Calculated properties

hexagonal Cu5Yb in P6/mmm, no. 191 was studied in r²SCAN, where its permittivity at 633 nm (ε1) equals -11 and its permittivity at 633 nm (ε2) equals 9.8.
Within r²SCAN, AuLaCa2Ba in P4/mmm, no. 123 is found to have a permittivity at 633 nm (ε1) of -6.6 and a permittivity at 633 nm (ε2) of 11.
Mg2AgGa2 in C2/m was studied in r²SCAN, where its permittivity at 633 nm (ε1) equals -4.8 and its permittivity at 633 nm (ε2) equals 26.
MnCoN2 in I-42d, no. 122 was studied in r²SCAN, where its permittivity at 633 nm (ε1) equals 1.1 and its permittivity at 633 nm (ε2) equals 20.
Ga4AuPd3La2 in P-4m2, no. 115 was studied in r²SCAN, where its permittivity at 633 nm (ε1) equals -8.0 and its permittivity at 633 nm (ε2) equals 14.
Al7Ag2Ca3 in R-3m, no. 166 was studied in r²SCAN, where its permittivity at 633 nm (ε1) equals -6.1 and its permittivity at 633 nm (ε2) equals 22.
Within r²SCAN, ZnCuPd3 in Cmcm, no. 63 is found to have a permittivity at 633 nm (ε1) of -7.7 and a permittivity at 633 nm (ε2) of 17.
Ga2Ag5La in Immm, no. 71 was studied in r²SCAN, where its permittivity at 633 nm (ε1) equals -13 and its permittivity at 633 nm (ε2) equals 13.
Within r²SCAN, Fe5W in F-43m, no. 216 is found to have a permittivity at 633 nm (ε1) of -1.2 and a permittivity at 633 nm (ε2) of 32.
Within r²SCAN, Pt2FeV in P4/mmm, no. 123 is found to have a permittivity at 633 nm (ε1) of -0.36 and a permittivity at 633 nm (ε2) of 36.
Within r²SCAN, Ni2RhZn2 in C2/m is found to have a permittivity at 633 nm (ε1) of -8.4 and a permittivity at 633 nm (ε2) of 21.
Sc6IrSe2 in P-62m was studied in r²SCAN, where its permittivity at 633 nm (ε1) equals -5.5 and its permittivity at 633 nm (ε2) equals 16.
PtNiMnTa in Pmmm, no. 47 was studied in r²SCAN, where its permittivity at 633 nm (ε1) equals 8.0 and its permittivity at 633 nm (ε2) equals 29.
Within r²SCAN, Ti3NbC2 in R-3m is found to have a permittivity at 633 nm (ε1) of 0.11 and a permittivity at 633 nm (ε2) of 18.
La4Sb2Te in I-42d, no. 122 was studied in r2SCAN+rVV10, where its permittivity at 633 nm (ε1) equals 0.49 and its permittivity at 633 nm (ε2) equals 4.6.
Al6Ga2Ag3 in R-3m, no. 166 was studied in r²SCAN, where its permittivity at 633 nm (ε1) equals -41 and its permittivity at 633 nm (ε2) equals 28.
Within r²SCAN, In2CuRh4Sc in P4/mmm, no. 123 is found to have a permittivity at 633 nm (ε1) of 3.6 and a permittivity at 633 nm (ε2) of 25.
Ga2Mg2Y in I4/mmm, no. 139 was studied in r²SCAN, where its permittivity at 633 nm (ε1) equals -8.7 and its permittivity at 633 nm (ε2) equals 18.
In5Rh2Ba in Immm, no. 71 was studied in r²SCAN, where its permittivity at 633 nm (ε1) equals -7.3 and its permittivity at 633 nm (ε2) equals 17.
PtPd2Sc3 in P-3m1, no. 164 was studied in r²SCAN, where its permittivity at 633 nm (ε1) equals -5.5 and its permittivity at 633 nm (ε2) equals 6.0.
Within r²SCAN, HfZrNi6 in P63/mmc is found to have a permittivity at 633 nm (ε1) of 13 and a permittivity at 633 nm (ε2) of 39.
Within r²SCAN, Al2CuPd6 in P42/mnm, no. 136 is found to have a permittivity at 633 nm (ε1) of -7.4 and a permittivity at 633 nm (ε2) of 17.
Pt4PdSr2As3 in P-4m2, no. 115 was studied in r²SCAN, where its permittivity at 633 nm (ε1) equals 3.0 and its permittivity at 633 nm (ε2) equals 15.
Within r²SCAN, SnNi8Mg3 in R3m, no. 160 is found to have a permittivity at 633 nm (ε1) of -11 and a permittivity at 633 nm (ε2) of 16.